Crystal  Space group  System  Theory  Longest distance from N to its first shell of neighbours [Å]  Strain normal to the (001) plane [%]
Ba2N2H  C2/c  -2% biaxial strain in the (001) plane  r²SCAN  1.278  1.333